{"compound": "Cs4ZnSb2", "space_group": "R-3m", "method": "r²SCAN+rVV10", "occupation n_5p per Sb atom": 4.7, "antimony 5p band centre (filled states only, valence band top at zero) [eV]": -0.72}